Zr6Pt7Ga16 (space group No. 225) by r2SCAN -> principal EFG component V_zz at the Zr site 5.47 ×10²¹ V/m², (V_xx − V_yy)/V_zz at the Zr site 0.00, absolute value of the nuclear quadrupole coupling constant of zirconium 23.3 MHz, highest Zr NQR frequency 6.99 MHz
Rb2TeF8 (space group No. 44) by r2SCAN -> principal EFG component V_zz at the Rb site -6.52 ×10²¹ V/m², (V_xx − V_yy)/V_zz at the Rb site 0.56, absolute value of the nuclear quadrupole coupling constant of rubidium 21.1 MHz, highest Rb NQR frequency 11.1 MHz, principal EFG component V_zz at the Te site 5.01 ×10²¹ V/m², (V_xx − V_yy)/V_zz at the Te site 0.61
La2MnPd4As3 (space group No. 115) by r2SCAN -> principal EFG component V_zz at the La site -4.26 ×10²¹ V/m², (V_xx − V_yy)/V_zz at the La site 0.85, absolute value of the nuclear quadrupole coupling constant of lanthanum 21.2 MHz, highest La NQR frequency 4.20 MHz, principal EFG component V_zz at the Mn site 1.38 ×10²¹ V/m², (V_xx − V_yy)/V_zz at the Mn site 0.00
Zr3Se (space group No. 82) by r2SCAN -> principal EFG component V_zz at the Se site 3.34 ×10²¹ V/m², (V_xx − V_yy)/V_zz at the Se site 0.81